Computed values

Calculations on ZnCdOS [Cc] with r²SCAN yield a volume of the conventional unit cell of 279.9 Å³, a number of formula units Z of 4 and a volume per atom of 17.50 Å³.
Calculations on intermetallic YbPd$_{2}$ [Fd-3m] with TPSS yield a volume of the conventional unit cell of 434.9 Å³, a number of atoms in the cell of 24 and a volume per atom of 18.12 Å³.
Calculations on ZnGa2Se4 [P-42m] with r²SCAN50 yield a volume of the conventional unit cell (7 atoms) of 164.4 Å³.
Calculations on K$_{8}$Li$_{6}$Be$_{6}$SiF$_{30}$ [P3] with r²SCAN+rVV10 yield a volume of the conventional unit cell (Z = 1) of 781.8 Å³ and a volume per atom of 15.33 Å³.
Calculations on Nb2Sn3Ge [Fdd2] with PET-MAD-S 1.6 (machine-learned potential) yield a volume of the conventional unit cell (48 atoms) of 1024 Å³.
With PET-OMAD-S (machine-learned potential), we obtain for Sr2CaMoO6 [Fm-3m] a volume of the conventional unit cell of 554.4 Å³ and a number of atoms in the cell of 40.
With LDA, we obtain for intermetallic V$_{3}$TaRu$_{2}$ [P4/mmm] a volume of the conventional unit cell of 81.25 Å³, a number of formula units Z of 1 and a volume per atom of 13.54 Å³.
With r²SCAN, we obtain for Hf$_{7}$TeO$_{16}$ [C2] a volume of the conventional unit cell of 1185 Å³ and a number of atoms in the cell of 96.
With HSE06, we obtain for lutetium niobium nitride (LuNbN$_{2}$) [P6$_{3}$/mmc] a volume of the conventional unit cell of 92.50 Å³, a number of formula units Z of 2 and a volume per atom of 11.56 Å³.
With r²SCAN, we obtain for intermetallic La$_{3}$Ru$_{3}$Al [Cmcm] a volume of the conventional unit cell (28 atoms) of 629.2 Å³.
With r²SCAN, we obtain for magnesium nickel silicide (MgNi$_{6}$Si$_{4}$) [P-6m2] a volume of the conventional unit cell of 132.3 Å³ and a number of atoms in the cell of 11.
Calculations on Y3Cu2 [Cmmm] with GGA-PBEsol yield a volume of the conventional unit cell of 231.5 Å³ and a number of atoms in the cell of 10.